Within DFT-HSE06, BaAl2SiSe6 (space group P1) (biaxially strained by +2.4% in the (010) plane) is found to have a lowest optical phonon at the zone centre (negative if imaginary) of 36.49 cm⁻¹.